NpO₆OsPb (space group P3̄1c, No. 163) / r²SCAN+U / atomic volume: 15.3 Å^3/atom
ordered BaZnSn₀.₅Si₀.₅ (space group P6̄m2, No. 187) / DFT-r2SCAN / shortest Zn–Si distance: 2.61 Å / shortest Zn–Sn distance: 2.61 Å / shortest Ba–Zn distance: 3.53 Å
As₂Ca₃Ni₆Sb₄ (space group Immm, No. 71) / DFT-r2SCAN / perceptual lightness L*: 75 / a* coordinate in CIELAB color space: -2 / b*: 14 / metric chroma C*ab: 14
Al₂SSe₂ (space group I4₁md, No. 109) / r²SCAN+rVV10 shifted to the HSE06 gap / photon energy at which the direct absorption coefficient reaches 1 μm⁻¹: 4.08 eV / calculated absorption onset energy minus bandgap: 0.57 eV / photon energy at which the direct absorption coefficient reaches 10 μm⁻¹: 4.91 eV / direct contribution to the absorption coefficient at 589 nm: 0.00 per μm / limiting efficiency of a 0.5-micrometre-thick solar cell based on the direct absorption spectrum: 0.2 %
titanium(III) oxide (space group C2/m, No. 12) / DFT-r2SCAN / density ρ: 4.52 g/cm3 / E_hull (compound itself excluded from the hull): 25 meV atom⁻¹ / cohesive energy (E_coh): 6.72 eV/atom / total DOS at the Fermi energy: 0.20 per eV per atom [expt.: Ti2O3 (R-3c): density 4.5868 g/cm³ (298 K), cohesive energy 6.641 eV per atom (heats of formation)]
Mo₂NiW (space group I4/mmm, No. 139) / DFT-HSE06 / calculated energy band gap: 0.00 eV
tungsten dinitride (space group Fd3̄m, No. 227), V_N defect / DD-RSH-CAM / trap level Et − Ev (+/0): 1.81 eV / trap depth Ec − Et (+/0): 0.00 eV
ordered In₀.₅Ga₀.₅Se (space group Cc, No. 9) / DFT-PBEsol / S-wave velocity of the polycrystalline material: 1.623 km s⁻¹ / Debye temperature derived from elastic moduli: 182.0 K